Ba(VO)2(PO4)2 (P2_1/c)
functional: r2SCAN+U and HSE06
strongest IR peak position: 985 cm⁻¹
intensity of the strongest IR band: 1371 km/mol
summed IR intensity ΣI_IR: 12376 km/mol
frequency of the highest polar LO mode: 1201 cm⁻¹

Nb2V5W4 (P-1)
functional: r2SCAN
C45: -7.1 GPa
C46: 12.6 GPa
C56: -3.0 GPa

Be2(BO3)(OH)·H2O (P1), calculated at 300 K
functional: r2SCAN+rVV10
phonon thermal conductivity in the a direction inside one 100 nm grain: 9.6 W/mK
grain-interior phonon thermal conductivity parallel to b at 100 nm grain size: 8.5 W/mK
phonon thermal conductivity in the c direction inside one 100 nm grain: 4.3 W/mK

Ca13Rh2 (P-1)
functional: r2SCAN
density of electronic states at εF: 0.87 per eV per atom

Ti4TaAl5 (P4/mmm)
functional: r2SCAN
density of electronic states g(E) within roughly 0.2 eV on either side of the Fermi level: 0.718 states/eV per atom

MgYAuGa (F-43m)
functional: PET-OMat-S (machine-learned potential)
formation energy per atom: -0.6 eV/atom

Ga2TeS2 (I4_1md)
functional: r2SCAN
volume: 26 Å3/atom

Y5HfIr6 (Cmmm)
functional: r2SCAN
CIELAB lightness L*: 75
colour parameter a*: 8
CIELAB yellow-blue coordinate b*: 18
chroma in the CIE L*a*b* colour space: 20

Sr2PtGe3 (Pmm2)
functional: r2SCAN
bulk resistivity times mean free path along the axis where the product is largest: 33.1 ×10⁻¹⁶ Ω m²

Ta2Rh2InSb (I-42d)
functional: r2SCAN with spin–orbit coupling
remark: The undoped crystal's own electrons and holes change the coefficient by 10 μV/K or more up to 10¹⁹ per cm³ at 900 K, and the second set's often at heavier doping and lower temperature too. Those values hang on the gap, and on giving electrons and holes the same relaxation time. HSE06 gives these bands a gap of 1.21 eV
ratio of electrical conductivity to relaxation time at 600 K without doping: 0.0014 ×10¹⁸ per Ω m s
ratio of electrical conductivity to relaxation time at 900 K without doping: 0.043 ×10¹⁸ per Ω m s

MgNb3O5 (P-1)
functional: r2SCAN+U
formation energy per atom: -2.5 eV/atom

Ag6InSb (P4/mmm)
functional: LDA
density of electronic states g(E) within roughly 0.4 eV on either side of the Fermi level: 0.279 states/eV per atom

CaPd4CuSn2 (R-3m)
functional: r2SCAN
5p-projected electron count per Sn site in the occupied bands: 2.9
centroid of the occupied Sn 5p PDOS (EF = 0): -3.45 eV

Hf6VSb2 (P-62m)
functional: MACE-MPA-0 (machine-learned potential)
bulk modulus B: 103 GPa

MgRu2O6 (P-31m)
functional: r2SCAN
ratio of bulk to shear moduli (K/G): 1.96
longitudinal elastic wave velocity (vl): 6.26 km/s
vt: 3.45 km/s
average elastic wave velocity vm: 3.85 km/s
Debye temperature θD: 516 K
κ_min: 1.5 W/mK

Sc2V3O8 (C2), (001) surface
functional: r2SCAN
γ_surf: 1.0 J m-2